Task: estimate the r2SCAN+rVV10 result for Np2UNa2S6 in C2/m.
Answer: magnetic moment per formula unit 10.00 μB

Task: estimate the r²SCAN result for Al2Sr3N4 in Pnna.
Answer: total magnetic moment per formula unit 0.00 μB